Calculated properties

| formula | space group | system | theory | result |
|---|---|---|---|---|
| In2SiF6 | Fm-3m | - | HSE | calculated direct band gap 4.69 eV |
| KOH·4H2O | Cmm2 | - | r²SCAN | magnetic moment 0.00 μB/atom |
| Ta4N5 | I4/m | - | r²SCAN | magnetic moment 0.00 μB/atom |
| PbSSeSn(11-20) | R3m | 4.3 Å thin film | PET-OMAD-S (machine-learned potential) | surface energy σ 0.23 J/m^2 |